Computed values

[r2SCAN+rVV10 with HSE06 band edges] Ir(111) contact to WSi₂N₄ monolayer (remark: this method failed a lab check: a barrier's change between two contacts, against spectra): n-type SBH = 1.81 eV, p-type SBH = 0.889 eV
[r2SCAN meta-GGA] platinum(II) iodide (No. 148): cell volume per atom = 35.1 Å³ per atom
[r2SCAN + SOC] Y₂SnTe₄ (No. 12) (remark: The undoped crystal's own electrons and holes change the coefficient by 10 μV/K or more up to 10¹⁸ per cm³ at 600 K and up to 10¹⁹ at 900 K, and the second set's often at heavier doping and lower temperature too. Those values, of which some even have their sign reversed, hang on the gap, and on giving electrons and holes the same relaxation time. r2SCAN usually makes a gap too narrow. HSE06 gives these bands a gap of 0.77 eV): undoped conductivity σ divided by scattering time τ at 300 K = 4.6e-05 ×10¹⁸ per Ω m s, undoped conductivity σ divided by scattering time τ at 600 K = 0.030 ×10¹⁸ per Ω m s, undoped conductivity σ divided by scattering time τ at 900 K = 0.33 ×10¹⁸ per Ω m s
[r2SCAN meta-GGA] SrIrGe (P-6m2): light transmittance τ_v of a 10 nm layer = 35 %, width of the photon-energy range with hyperbolic dispersion = 0.30 eV, absorptive part ε_2 of the interband dielectric function averaged from 800 to 2500 nm = 8.2